Calculated properties

ZnGe$_7$As$_2$ (#119) by r2SCAN -> total spin moment 0.00 μB per formula unit
pyrite-type rhodium disulfide by r2SCAN -> magnetic moment 0.00 μB per formula unit
scandium vanadate (ScVO$_4$) (#63) by r²SCAN+rVV10 -> total spin moment per formula unit 0.00 μB
iron monoboride (FeB) (#63) by r²SCAN+SOC -> net moment m per formula unit 1.92 Bohr magnetons